Simulation summary

We ran r²SCAN+SOC on electrons in Cu2ZnSnS4 (No. 111) (remark: The undoped crystal's own electrons and holes change the coefficient by 10 μV/K or more up to 10¹⁸ per cm³ at 300 K, up to 10¹⁹ at 600 K and up to 10²⁰ at 900 K, and the second set's often at heavier doping and lower temperature too. Those values hang on the gap, and on giving electrons and holes the same relaxation time. r2SCAN usually makes a gap too narrow. HSE06 gives these bands a gap of 0.98 eV) and found that its Seebeck coefficient at 900 K (doping 1e+18 per cm³) is -71 μV/K, its Seebeck coefficient at 900 K (doping 1e+19 per cm³) is -99 μV/K and its Seebeck coefficient at 900 K (doping 1e+20 per cm³) is -138 μV/K.
When electrons in Ba2MgSeO6 (No. 225) is calculated with r²SCAN+SOC, the Seebeck coefficient at 900 K (doping 1e+18 per cm³) is -502 μV/K, the Seebeck coefficient at 900 K (doping 1e+19 per cm³) is -307 μV/K and the Seebeck coefficient at 900 K (doping 1e+20 per cm³) is -133 μV/K.
When holes in pyroxene CaZnGe2O6 is calculated with r²SCAN+SOC (remark: The holes are so heavy that they may hop rather than move in bands, which the calculation assumes), the Seebeck coefficient at 900 K (doping 1e+18 per cm³) is 860 μV/K, the Seebeck coefficient at 900 K (doping 1e+19 per cm³) is 662 μV/K, the Seebeck coefficient at 900 K (doping 1e+20 per cm³) is 463 μV/K and the Seebeck coefficient at 900 K (doping 1e+21 per cm³) is 266 μV/K.
When electrons in Rh3InPbS2 (No. 166) is calculated with r²SCAN+SOC (remark: The undoped crystal's own electrons and holes change the coefficient by 10 μV/K or more up to 10²¹ per cm³ at 300 K, up to 10²¹ at 600 K and up to 10²¹ at 900 K, and the second set's often at heavier doping and lower temperature too. Those values hang on the overlap, and on giving electrons and holes the same relaxation time. r2SCAN can close a real gap. HSE06 gives these bands no gap), the Seebeck coefficient at 900 K (doping 1e+18 per cm³) is -4 μV/K, the Seebeck coefficient at 900 K (doping 1e+19 per cm³) is -4 μV/K, the Seebeck coefficient at 900 K (doping 1e+20 per cm³) is -6 μV/K and the Seebeck coefficient at 900 K (doping 1e+21 per cm³) is -23 μV/K.
When holes in La2O2(O2) (No. 12) is calculated with HSE06+SOC, the Seebeck coefficient at 900 K (doping 1e+18 per cm³) is 836 μV/K, the Seebeck coefficient at 900 K (doping 1e+19 per cm³) is 638 μV/K, the Seebeck coefficient at 900 K (doping 1e+20 per cm³) is 440 μV/K and the Seebeck coefficient at 900 K (doping 1e+21 per cm³) is 246 μV/K.
We ran HSE06+SOC on electrons in ordered InSe0.75S0.25 (No. 186) and found that its Seebeck coefficient at 900 K (doping 1e+18 per cm³) is -395 μV/K, its Seebeck coefficient at 900 K (doping 1e+19 per cm³) is -206 μV/K and its Seebeck coefficient at 900 K (doping 1e+20 per cm³) is -81 μV/K.
We ran HSE06+SOC on holes in AsSeS (P21) and found that its Seebeck coefficient at 900 K (doping 1e+18 per cm³) is 703 μV/K, its Seebeck coefficient at 900 K (doping 1e+19 per cm³) is 505 μV/K, its Seebeck coefficient at 900 K (doping 1e+20 per cm³) is 310 μV/K and its Seebeck coefficient at 900 K (doping 1e+21 per cm³) is 129 μV/K.
When electrons in RuBi4I2 (I4/m) is calculated with r²SCAN+SOC (remark: The undoped crystal's own electrons and holes change the coefficient by 10 μV/K or more up to 10¹⁸ per cm³ at 600 K and up to 10¹⁹ at 900 K, and the second set's often at heavier doping and lower temperature too. Those values hang on the gap, and on giving electrons and holes the same relaxation time. r2SCAN usually makes a gap too narrow. HSE06 gives these bands a gap of 0.83 eV), the Seebeck coefficient at 900 K (doping 1e+18 per cm³) is -312 μV/K, the Seebeck coefficient at 900 K (doping 1e+19 per cm³) is -350 μV/K, the Seebeck coefficient at 900 K (doping 1e+20 per cm³) is -274 μV/K and the Seebeck coefficient at 900 K (doping 1e+21 per cm³) is -91 μV/K.
When electrons in Mg2HgZn2Se5 (No. 119) is calculated with r²SCAN+SOC, the Seebeck coefficient at 900 K (doping 1e+18 per cm³) is -407 μV/K, the Seebeck coefficient at 900 K (doping 1e+19 per cm³) is -217 μV/K and the Seebeck coefficient at 900 K (doping 1e+20 per cm³) is -74 μV/K.
We ran HSE06+SOC on electrons in Ba2TiS4 (No. 62) and found that its Seebeck coefficient at 900 K (doping 1e+18 per cm³) is -645 μV/K, its Seebeck coefficient at 900 K (doping 1e+19 per cm³) is -448 μV/K, its Seebeck coefficient at 900 K (doping 1e+20 per cm³) is -259 μV/K and its Seebeck coefficient at 900 K (doping 1e+21 per cm³) is -116 μV/K.
When electrons in ordered Cd0.5Zn0.5Se (No. 8) is calculated with HSE06+SOC, the Seebeck coefficient at 900 K (doping 1e+18 per cm³) is -375 μV/K, the Seebeck coefficient at 900 K (doping 1e+19 per cm³) is -190 μV/K and the Seebeck coefficient at 900 K (doping 1e+20 per cm³) is -64 μV/K.
When holes in antiperovskite Rb3OBr is calculated with r²SCAN+SOC (remark: The undoped crystal's own electrons and holes change the coefficient by 10 μV/K or more up to 10¹⁸ per cm³ at 600 K and up to 10¹⁹ at 900 K, and the second set's often at heavier doping and lower temperature too. Those values, of which some even have their sign reversed, hang on the gap, and on giving electrons and holes the same relaxation time. r2SCAN usually makes a gap too narrow. HSE06 gives these bands a gap of 1.61 eV), the Seebeck coefficient at 900 K (doping 1e+18 per cm³) is -32 μV/K, the Seebeck coefficient at 900 K (doping 1e+19 per cm³) is 590 μV/K, the Seebeck coefficient at 900 K (doping 1e+20 per cm³) is 452 μV/K and the Seebeck coefficient at 900 K (doping 1e+21 per cm³) is 255 μV/K.
When holes in Bi2Te2S (No. 11) is calculated with HSE06+SOC, the Seebeck coefficient at 900 K (doping 1e+18 per cm³) is -174 μV/K, the Seebeck coefficient at 900 K (doping 1e+19 per cm³) is -164 μV/K, the Seebeck coefficient at 900 K (doping 1e+20 per cm³) is -2 μV/K and the Seebeck coefficient at 900 K (doping 1e+21 per cm³) is 127 μV/K.
When holes in BiP5 (No. 11) is calculated with HSE06+SOC, the Seebeck coefficient at 900 K (doping 1e+18 per cm³) is -7 μV/K, the Seebeck coefficient at 900 K (doping 1e+19 per cm³) is -3 μV/K, the Seebeck coefficient at 900 K (doping 1e+20 per cm³) is 34 μV/K and the Seebeck coefficient at 900 K (doping 1e+21 per cm³) is 51 μV/K.
When holes in Au2SnF8 (No. 2) is calculated with HSE06+SOC (remark: The holes are so heavy that they may hop rather than move in bands, which the calculation assumes), the Seebeck coefficient at 900 K (doping 1e+18 per cm³) is 826 μV/K, the Seebeck coefficient at 900 K (doping 1e+19 per cm³) is 628 μV/K, the Seebeck coefficient at 900 K (doping 1e+20 per cm³) is 429 μV/K and the Seebeck coefficient at 900 K (doping 1e+21 per cm³) is 227 μV/K.
When holes in Ca2BiO2(AsO4) (No. 36) is calculated with HSE06+SOC (remark: The holes are so heavy that they may hop rather than move in bands, which the calculation assumes), the Seebeck coefficient at 900 K (doping 1e+18 per cm³) is 798 μV/K, the Seebeck coefficient at 900 K (doping 1e+19 per cm³) is 600 μV/K, the Seebeck coefficient at 900 K (doping 1e+20 per cm³) is 400 μV/K and the Seebeck coefficient at 900 K (doping 1e+21 per cm³) is 195 μV/K.
We ran r²SCAN+SOC on holes in Na2O (Fm-3m) (remark: The holes are so heavy that they may hop rather than move in bands, which the calculation assumes) and found that its Seebeck coefficient at 900 K (doping 1e+18 per cm³) is 1001 μV/K, its Seebeck coefficient at 900 K (doping 1e+19 per cm³) is 803 μV/K, its Seebeck coefficient at 900 K (doping 1e+20 per cm³) is 605 μV/K and its Seebeck coefficient at 900 K (doping 1e+21 per cm³) is 406 μV/K.
We ran HSE06+SOC on electrons in TiS3 (No. 11) and found that its Seebeck coefficient at 900 K (doping 1e+18 per cm³) is -599 μV/K, its Seebeck coefficient at 900 K (doping 1e+19 per cm³) is -457 μV/K, its Seebeck coefficient at 900 K (doping 1e+20 per cm³) is -264 μV/K and its Seebeck coefficient at 900 K (doping 1e+21 per cm³) is -106 μV/K.
When electrons in Lu3BC3 (No. 63) is calculated with r²SCAN+SOC (remark: The undoped crystal's own electrons and holes change the coefficient by 10 μV/K or more up to 10²¹ per cm³ at 300 K, up to 10²¹ at 600 K and up to 10²¹ at 900 K, and the second set's often at heavier doping and lower temperature too. Those values hang on the overlap, and on giving electrons and holes the same relaxation time. r2SCAN can close a real gap), the Seebeck coefficient at 900 K (doping 1e+18 per cm³) is -7 μV/K and the Seebeck coefficient at 900 K (doping 1e+19 per cm³) is -7 μV/K.
When holes in ZnGa2Te2S2 (No. 1) is calculated with r²SCAN+SOC, the Seebeck coefficient at 900 K (doping 1e+18 per cm³) is 692 μV/K, the Seebeck coefficient at 900 K (doping 1e+19 per cm³) is 494 μV/K, the Seebeck coefficient at 900 K (doping 1e+20 per cm³) is 300 μV/K and the Seebeck coefficient at 900 K (doping 1e+21 per cm³) is 134 μV/K.
We ran HSE06+SOC on holes in LaSbF8 (P21/m) (remark: The holes are so heavy that they may hop rather than move in bands, which the calculation assumes) and found that its Seebeck coefficient at 900 K (doping 1e+18 per cm³) is 866 μV/K, its Seebeck coefficient at 900 K (doping 1e+19 per cm³) is 668 μV/K, its Seebeck coefficient at 900 K (doping 1e+20 per cm³) is 470 μV/K and its Seebeck coefficient at 900 K (doping 1e+21 per cm³) is 271 μV/K.
We ran r²SCAN+SOC on electrons in AgGa2AsSe2 (No. 119) (remark: The undoped crystal's own electrons and holes change the coefficient by 10 μV/K or more up to 10¹⁸ per cm³ at 600 K and up to 10¹⁸ at 900 K, and the second set's often at heavier doping and lower temperature too. Those values hang on the gap, and on giving electrons and holes the same relaxation time. r2SCAN usually makes a gap too narrow. HSE06 gives these bands a gap of 0.84 eV) and found that its Seebeck coefficient at 900 K (doping 1e+18 per cm³) is -170 μV/K, its Seebeck coefficient at 900 K (doping 1e+19 per cm³) is -154 μV/K and its Seebeck coefficient at 900 K (doping 1e+20 per cm³) is -81 μV/K.
We ran HSE06+SOC on electrons in Bi2Ge2S5 (P-3m1) and found that its Seebeck coefficient at 900 K (doping 1e+19 per cm³) is -299 μV/K and its Seebeck coefficient at 900 K (doping 1e+20 per cm³) is -183 μV/K.
We ran r²SCAN+SOC on electrons in Na2CuAs (No. 63) (remark: The undoped crystal's own electrons and holes change the coefficient by 10 μV/K or more up to 10¹⁸ per cm³ at 900 K, and the second set's often at heavier doping and lower temperature too. Those values hang on the gap, and on giving electrons and holes the same relaxation time. r2SCAN usually makes a gap too narrow. HSE06 gives these bands a gap of 1.27 eV) and found that its Seebeck coefficient at 900 K (doping 1e+18 per cm³) is -479 μV/K, its Seebeck coefficient at 900 K (doping 1e+19 per cm³) is -419 μV/K, its Seebeck coefficient at 900 K (doping 1e+20 per cm³) is -237 μV/K and its Seebeck coefficient at 900 K (doping 1e+21 per cm³) is -92 μV/K.
We ran r²SCAN+SOC on electrons in B2CS (No. 122) and found that its Seebeck coefficient at 900 K (doping 1e+18 per cm³) is -623 μV/K, its Seebeck coefficient at 900 K (doping 1e+19 per cm³) is -426 μV/K, its Seebeck coefficient at 900 K (doping 1e+20 per cm³) is -234 μV/K and its Seebeck coefficient at 900 K (doping 1e+21 per cm³) is -80 μV/K.
When electrons in CaBPO5 (No. 152) is calculated with HSE06+SOC, the Seebeck coefficient at 900 K (doping 1e+18 per cm³) is -550 μV/K, the Seebeck coefficient at 900 K (doping 1e+19 per cm³) is -353 μV/K and the Seebeck coefficient at 900 K (doping 1e+20 per cm³) is -169 μV/K.
When holes in Sr2CaSnSe4 (No. 10) is calculated with HSE06+SOC, the Seebeck coefficient at 900 K (doping 1e+18 per cm³) is 700 μV/K, the Seebeck coefficient at 900 K (doping 1e+19 per cm³) is 502 μV/K, the Seebeck coefficient at 900 K (doping 1e+20 per cm³) is 310 μV/K and the Seebeck coefficient at 900 K (doping 1e+21 per cm³) is 144 μV/K.
When electrons in Ga4SiO8 (C2/m) is calculated with r²SCAN+SOC, the Seebeck coefficient at 900 K (doping 1e+18 per cm³) is -492 μV/K, the Seebeck coefficient at 900 K (doping 1e+19 per cm³) is -296 μV/K and the Seebeck coefficient at 900 K (doping 1e+20 per cm³) is -124 μV/K.
We ran HSE06+SOC on holes in Ga2Te3 (No. 44) and found that its Seebeck coefficient at 900 K (doping 1e+18 per cm³) is 368 μV/K, its Seebeck coefficient at 900 K (doping 1e+19 per cm³) is 434 μV/K, its Seebeck coefficient at 900 K (doping 1e+20 per cm³) is 242 μV/K and its Seebeck coefficient at 900 K (doping 1e+21 per cm³) is 69 μV/K.
When electrons in LiLa2SbO6 (No. 14) is calculated with HSE06+SOC, the Seebeck coefficient at 900 K (doping 1e+18 per cm³) is -608 μV/K, the Seebeck coefficient at 900 K (doping 1e+19 per cm³) is -410 μV/K, the Seebeck coefficient at 900 K (doping 1e+20 per cm³) is -219 μV/K and the Seebeck coefficient at 900 K (doping 1e+21 per cm³) is -77 μV/K.
When holes in Engel's salt (KMgH9C2O10) is calculated with HSE06+SOC (remark: The holes are so heavy that they may hop rather than move in bands, which the calculation assumes), the Seebeck coefficient at 900 K (doping 1e+18 per cm³) is 808 μV/K, the Seebeck coefficient at 900 K (doping 1e+19 per cm³) is 610 μV/K, the Seebeck coefficient at 900 K (doping 1e+20 per cm³) is 410 μV/K and the Seebeck coefficient at 900 K (doping 1e+21 per cm³) is 206 μV/K.
When electrons in Bi2WO4(TeO3)2 (C2/c) is calculated with HSE06+SOC, the Seebeck coefficient at 900 K (doping 1e+18 per cm³) is -694 μV/K, the Seebeck coefficient at 900 K (doping 1e+19 per cm³) is -496 μV/K, the Seebeck coefficient at 900 K (doping 1e+20 per cm³) is -298 μV/K and the Seebeck coefficient at 900 K (doping 1e+21 per cm³) is -105 μV/K.